Compound, System, Theory, m*_cond ∥ a at T = 300 K [m_e], c-axis conductivity mass at 300 K [m_e]
2H-tungsten diselenide, p-type carriers, PBEsol on HSE06 bands+SOC, 0.60, 1.1